First-principles data

Crystal; Space group; experimental value; Method; Result
monoclinic Br6 K1 Np1 Tl2; P21/c; -; r2SCAN+rVV10; "E_above_hull 46 meV/atom; E_coh per atom 3.48 eV per atom; mass density 5.47 g/cc; formation enthalpy with spin-orbit coupling -1.479 eV per atom"
orthorhombic Ba1 S4 Y2; Pnma; density 4.03 g/cm³ (CaFe2O4 type, X-ray density); r2SCAN+rVV10; "E_above_hull 0.0 meV/atom; E_coh per atom 5.83 eV per atom; mass density 4.13 g/cc"
triclinic C14H12CoN8; P-1; -; r2SCAN+rVV10; "E_above_hull 241 meV/atom; E_coh per atom 5.06 eV per atom; mass density 1.74 g/cc"
rhombohedral Ca2 P2 Se6; R-3; -; r2SCAN+rVV10; "E_above_hull 47 meV/atom; E_coh per atom 3.79 eV per atom; mass density 3.82 g/cc"